Calculations on SmCrO3 in Pnma with optB88-vdW yield a conventional cell volume of 227.8 Å³, a number of formula units Z of 4 and a volume per atom of 11.39 Å³.
Calculations on MnPt4 in I4/m with DFT-HSE06 (remark: not the ground state) yield a cell volume V (10 atoms) of 152.4 Å³.
Calculations on ZrTi4Co5 in P4/mmm with DFT-r2SCAN yield a cell volume of 139.4 Å³, a number of formula units Z of 1 and a volume per atom of 13.94 Å³.
With r2SCAN+rVV10, we obtain for NaGaSe2 in I-42d a unit cell volume of 412.3 Å³ and a number of formula units Z of 4.
With DFT-r2SCAN, we obtain for HfGeSi2Te8 in P3m1 a volume of the conventional unit cell of 793.0 Å³ and a number of formula units Z of 1.
Calculations on TaAu3 in I4/mmm with DFT-PBEsol yield a volume of the conventional unit cell (8 atoms) of 135.3 Å³.
Calculations on monoclinic LaTaO4 with PET-OMat-S (machine-learned potential) yield a unit cell volume of 334.8 Å³ and a number of atoms in the cell of 24.
Calculations on V2GeO in R3m with MACE-MPA-0 (machine-learned potential) (remark: doubtful: it relaxed to a cell whose proportions differ from the given one's by over 8%) yield a unit cell volume (hexagonal axes) of 165.7 Å³ and a number of formula units Z of 3.